First-principles data

## ordered In0.5Al0.5Bi (space group I-42d)
r2SCAN+rVV10 results
G: 21 GPa
Young's modulus of elasticity: 54 GPa

## Pa2Se5Sr (space group I4/mcm)
r2SCAN+rVV10 results
magnitude of the Pa spin magnetic moment with spin-orbit coupling: 0.75 Bohr magnetons
total spin magnetic moment with spin-orbit coupling: 1.86 μB per formula unit

## Al5Sb3Se3 (space group Pmm2), +0.8% axial strain in the [010] direction
HSE06 hybrid DFT results
calculated lowest direct bandgap: 1.452 eV
hole effective mass (harmonic mean over directions): 0.282 m_0
E(ε) − E(0): 0.391 meV per atom
uniaxial normal stress (compression negative): 0.575 GPa

## O6TeY2 (space group P21/c), at 600 kelvin
r2SCAN meta-GGA results
heat-carrier mean free path (median): 15 nm
thermal-conductivity-weighted median phonon group velocity: 2.9 km s⁻¹
median heat-carrier lifetime: 4.3 ps

## Co4IrTi5 (space group P4/mmm)
r2SCAN meta-GGA results
volume scaling exponent of the magnetic moment: 1.95
bulk modulus B: 176 GPa

## AlFeSi (space group I4mm)
r2SCAN meta-GGA results
G: 104 GPa
Young's modulus of elasticity: 257 GPa

## AuMgZn2 (space group I4/mmm), Cd_Zn center, substitution level 1/16
GGA-PBEsol results
remark: doubtful
average DOS within approximately ±0.4 eV of the Fermi level: 0.242 states/eV per atom

## ordered Ga0.875Al0.125P (space group F-43m), H_i center, at the defect's most favorable μ limit
r2SCAN with HSE06 band edges results
defect formation energy with E_F halfway between the VBM and CBM: 2.19 eV

## wurtzite AlN (space group P63mc), Li_Al–B_Al pair
HSE06 hybrid DFT results
remark: the host may rearrange around B_Al–Li_Al(+2); another spin is within 0.1 eV
total spin moment for q = +2: 2 Bohr magnetons

## O6Ra2Sc2Sr (space group I4/mmm)
r2SCAN meta-GGA results
energy above the hull (EAH): 0.0 meV per atom
atomisation energy per atom: 5.99 eV atom⁻¹
density: 6.60 g/cm3
formation energy per atom including spin-orbit coupling: -3.283 eV atom⁻¹

## Cu3InY4 (space group R-3m)
r2SCAN meta-GGA results
resistivity × MFP, worst axis: 17.5 ×10⁻¹⁶ Ω m²

## Fe6MoTi2 (space group P-62m)
PBEsol+DMFT at 600 K with a fixed double counting results
magnetic-ion contribution to the states at the poorer edge of the DMFT gap (0 if there is no gap or a wide band sets it): 0.00 %

## Ag3P6Si3Sn2 (space group I-43m), Se_P center, at the defect's most favorable μ limit
r2SCAN with HSE06 band edges results
defect formation energy with E_F halfway between the VBM and CBM: 1.24 eV

## AgAuGa4 (space group P4/mmm)
r2SCAN meta-GGA results
optical dielectric constant (real part, 633 nm): -1.9
imaginary part of the dielectric constant at a wavelength of 633 nm: 34

## Cs2HgTe2 (space group I4/mmm)
r2SCAN meta-GGA results
band gap E_g neglecting spin-orbit coupling (r2SCAN): 1.94 eV

## AgAu7 (space group Fm-3m), spin-orbit: if heavy
Eliashberg theory (on r2SCAN's linear response, with PBEsol's spin-orbit correction) results
r2SCAN superconducting transition temperature from isotropic Eliashberg theory including any spin-orbit correction: 0.0 K
superconducting transition temperature from anisotropic Eliashberg theory in r2SCAN, including any correction for spin-orbit coupling: 0.0 K
electron-phonon interaction constant λ: 0.23
logarithmic average phonon frequency ω_log: 8.6 meV
electronic heat capacity coefficient calculated with r2SCAN, after any correction for spin-orbit interaction: 6.48 mJ/(mol K²)
product λ⟨ω²⟩ of EPC constant and mean square phonon frequency in r2SCAN, with any SOC correction: 23 meV²